Calculated properties

CuSc0.767Al0.233O2 (R-3m, no. 166), random solid solution / HSE06 hybrid DFT / calculated bandgap energy: 3.54 eV